crystal & space group & system & functional & maximum long-time d-shell magnetic moment in the paramagnetic phase [μ_B] & largest equal-time local magnetic moment of any d shell [μ_B] \\
\hline
MoVS$_3$Se & Pmm2 & P$_{S}$ defect (site 2 of 3), 1 of 12 replaced & PBEsol+DMFT & 0.305 & 1.811 \\
Mn3Ga4 & R-3m & - & PBEsol+DMFT & 2.830 & 3.155 \\